Compound & Case & Theory & Remark & Result \\
\hline
amorphous La2Si2O7 & Sr on La's site, mean over sites & HSE06 hybrid DFT & this method missed its lab check; a learned potential made the glass & vertical trap level above the valence band edge for q = 0 → -1 2.97 eV; E_CBM − ε_vert(0→-1) 2.91 eV \\
amorphous Si2N2O & interstitial C, mean over sites & HSE06 hybrid DFT & this method missed its lab check in oxides; a learned potential made the glass & vertical trap level above the valence band edge for q = +2 → +1 3.12 eV; E_CBM − ε_vert(+2→+1) 1.65 eV; vertical trap level above the valence band edge for q = +1 → +2 -0.21 eV; E_CBM − ε_vert(+1→+2) 4.90 eV; vertical trap level above the valence band edge for q = +1 → 0 2.78 eV; E_CBM − ε_vert(+1→0) 1.91 eV \\